Simulation summary

crystal	symmetry	theory	result
Au14SbAs	Amm2, no. 38	DFT (r2SCAN)	⟨V_Bader⟩(Au) 18.1 Å^3; ⟨V_Bader⟩(Sb) 18.6 Å^3; ⟨V_Bader⟩(As) 17.4 Å^3
Fe14RhIr	P4/mmm, no. 123	DFT (r2SCAN)	⟨V_Bader⟩(Fe) 11.4 Å^3; ⟨V_Bader⟩(Rh) 16.4 Å^3; ⟨V_Bader⟩(Ir) 18.6 Å^3